When Ca6Sn2O (Fm-3m) is calculated with r2SCAN, the elastic constant (C11) is 88.1 GPa, the elastic constant (C12) is 21.7 GPa and the elastic constant (C44) is 43.8 GPa.